DFT results

When cubic Al (110)/tetragonal AlInAs2 (100) [zincblende (110)], lattice match 3 is calculated with r²SCAN+rVV10 (remark: this method failed a lab check: work of separation), the ideal work of separation (W_sep) is 0.932 J m⁻².

We ran r²SCAN+rVV10 on rhombohedral BaTiO3 (11-20)/cubic CaF2 (110) and found that its ideal work of separation (W_sep) is 1.14 J m⁻², its shortest interatomic distance across the interface is 2.24 Å and its interfacial dipole energy is 1.44 eV.

When P63mc ZnO(10-10) on I41/amd GdVO4(110) is calculated with r²SCAN+rVV10, the ideal work of separation (W_sep) is 0.98 J m⁻², the shortest interatomic distance across the interface is 1.98 Å and the interfacial dipole energy is -0.73 eV.

We ran r²SCAN+rVV10 on orthorhombic Mo2C (010)/cubic V (110) and found that its ideal work of separation (W_sep) is 5.41 J m⁻², its shortest interatomic distance across the interface is 2.07 Å and its contact potential difference is -0.609 eV.

When cubic Mo (100)/cubic TaC (100) is calculated with r²SCAN+rVV10, the ideal work of separation (W_sep) is 5.77 J m⁻², the shortest interatomic distance across the interface is 2.08 Å and the contact potential difference is 0.251 eV.

We ran r²SCAN+rVV10 on cubic HoMg (110)/orthorhombic RuAs2 (010) (remark: this method failed a lab check: work of separation) and found that its ideal work of separation (W_sep) is 2.66 J m⁻².

When tetragonal Pd4S (001)/tetragonal ZrO2 (001) is calculated with r²SCAN+rVV10 (remark: this method failed a lab check: work of separation), the ideal work of separation (W_sep) is 1.30 J m⁻².

When hexagonal MgTe (10-10)/orthorhombic GeSe (100) is calculated with r²SCAN+rVV10, the ideal work of separation (W_sep) is 0.38 J m⁻², the shortest interatomic distance across the interface is 2.84 Å and the interfacial dipole energy is 0.52 eV.

When F-43m AlP(100) on I-42m Cu2WS4(001) is calculated with r²SCAN+rVV10, the ideal work of separation (W_sep) is 0.58 J m⁻², the shortest interatomic distance across the interface is 2.51 Å and the interfacial dipole energy is 1.15 eV.

We ran r²SCAN+rVV10 on cubic NiSi2 (111)/orthorhombic Ru5Si3 (010) and found that its ideal work of separation (W_sep) is 3.64 J m⁻², its shortest interatomic distance across the interface is 2.33 Å and its contact potential difference is -0.152 eV.

When rhombohedral Pd20Te7 (10-11)/orthorhombic Cu2ZnSiS4 (110) is calculated with r²SCAN+rVV10 (remark: this method failed a lab check: work of separation), the ideal work of separation (W_sep) is 0.870 J m⁻².

We ran r²SCAN+rVV10 on monoclinic Y2SiO5 (11-1)/orthorhombic Ca2Ge (001) and found that its ideal work of separation (W_sep) is 1.25 J m⁻², its shortest interatomic distance across the interface is 2.20 Å and its interfacial dipole energy is -1.34 eV.

We ran r²SCAN+rVV10 on hexagonal CdSe (0001)A/trigonal Ag2BaS2 (0001) and found that its ideal work of separation (W_sep) is 0.77 J m⁻², its shortest interatomic distance across the interface is 2.73 Å and its interfacial dipole energy is 0.45 eV.

When cubic Al (100)/tetragonal Hf3Ge (100) is calculated with r²SCAN+rVV10, the ideal work of separation (W_sep) is 3.41 J m⁻², the shortest interatomic distance across the interface is 2.70 Å and the contact potential difference is 0.645 eV.

When orthorhombic AuSn4 (001)/orthorhombic LaBO3 (011) is calculated with r²SCAN+rVV10 (remark: this method failed a lab check: work of separation), the ideal work of separation (W_sep) is 0.40 J m⁻².

We ran r²SCAN+rVV10 on cubic ScAl3 (100)/orthorhombic Cu3Sn (001) and found that its ideal work of separation (W_sep) is 2.33 J m⁻², its shortest interatomic distance across the interface is 2.41 Å and its contact potential difference is -0.820 eV.

We ran r²SCAN+rVV10 on Fm-3m Li2O(111) on Fd-3m CoAl2O4(111) and found that its ideal work of separation (W_sep) is 1.22 J m⁻², its shortest interatomic distance across the interface is 1.77 Å and its interfacial dipole energy is -2.77 eV.

When La (001) in contact with B-ended TiB2 (0001) (aluminium diboride structure) is calculated with r²SCAN+rVV10, the separation work is 4.36 J m⁻², the work of adhesion (capped at twice the metal surface energy) is 1.68 J m⁻², the contact angle θ is 0 ° and the film–substrate separation is 2.14 Å.

When hexagonal Tc (10-10)/monoclinic Y2SiO5 (20-1) is calculated with r²SCAN+rVV10 (remark: this method failed a lab check: work of separation), the ideal work of separation (W_sep) is 1.75 J m⁻².

When cubic Co2FeAl (100)/orthorhombic ZrSi2 (010) is calculated with r²SCAN+rVV10, the ideal work of separation (W_sep) is 5.11 J m⁻², the shortest interatomic distance across the interface is 2.15 Å and the contact potential difference is -1.19 eV.

When tetragonal CaO2 (001)/cubic RuGe (100) is calculated with r²SCAN+rVV10, the ideal work of separation (W_sep) is 2.71 J m⁻², the shortest interatomic distance across the interface is 1.81 Å and the interfacial dipole energy is 0.0229 eV.

We ran r²SCAN+rVV10 on I-42d CuAlTe2(110) on I-42d CuInSe2(110) and found that its ideal work of separation (W_sep) is 1.09 J m⁻², its shortest interatomic distance across the interface is 2.38 Å and its interfacial dipole energy is -0.0502 eV.

We ran r²SCAN+rVV10 on monoclinic Pt5Se4 (001)/tetragonal ZnSnP2 (110) (remark: this method failed a lab check: work of separation) and found that its ideal work of separation (W_sep) is 0.990 J m⁻².

When orthorhombic Ca2GeO4 (100)/tetragonal BaTe2 (112) is calculated with r²SCAN+rVV10, the ideal work of separation (W_sep) is 1.05 J m⁻², the shortest interatomic distance across the interface is 2.74 Å and the interfacial dipole energy is -2.80 eV.

We ran r²SCAN+rVV10 on cubic Au (111)/tetragonal Sr4As2O (001) (remark: this method failed a lab check: work of separation) and found that its ideal work of separation (W_sep) is 1.35 J m⁻².

We ran r²SCAN+rVV10 on P63/mmc NbSe2(0001) on P63/m Si3N4(10-10) (remark: this method failed a lab check: work of separation) and found that its ideal work of separation (W_sep) is 0.81 J m⁻².

We ran r²SCAN+rVV10 on Im-3m Li(110) on P-6m2 WC(10-10), fit 2 and found that its ideal work of separation (W_sep) is 2.90 J m⁻², its shortest interatomic distance across the interface is 2.22 Å and its contact potential difference is -2.13 eV.

We ran r²SCAN+rVV10 on cubic Cu (111)/hexagonal Ru7B3 (0001) and found that its ideal work of separation (W_sep) is 3.86 J m⁻², its shortest interatomic distance across the interface is 2.46 Å and its contact potential difference is 0.297 eV.

When Fm-3m Au(111) on P-3m1 La2O2Se(01-11) is calculated with r²SCAN+rVV10 (remark: this method failed a lab check: work of separation), the ideal work of separation (W_sep) is 0.913 J m⁻².

When hexagonal SrAgP (10-12)/trigonal CaMg2N2 (10-11) is calculated with r²SCAN+rVV10, the ideal work of separation (W_sep) is 0.876 J m⁻², the shortest interatomic distance across the interface is 2.34 Å and the interfacial dipole energy is 0.714 eV.

We ran r²SCAN+rVV10 on cubic Ca3SnO (100)/monoclinic ZnWO4 (010) and found that its ideal work of separation (W_sep) is 1.25 J m⁻², its shortest interatomic distance across the interface is 1.95 Å and its interfacial dipole energy is -2.04 eV.

When hexagonal Mg (0001)/hexagonal WS2 (0001) is calculated with r²SCAN+rVV10 (remark: this method failed a lab check: work of separation), the ideal work of separation (W_sep) is 0.533 J m⁻².